Simulation summary

[r2SCAN with HSE06 band edges] wurtzite ZnS (P6₃mc), Zn vacancy defect, at the allowed chemical potentials that minimize its formation energy (remark: further charges may be stable): midgap formation energy = 1.08 eV
[r2SCAN+rVV10 with HSE06 band edges] InTe (R3̄m), F atom occupying a Te lattice site, at the allowed chemical potentials that minimize its formation energy: midgap formation energy = 1.15 eV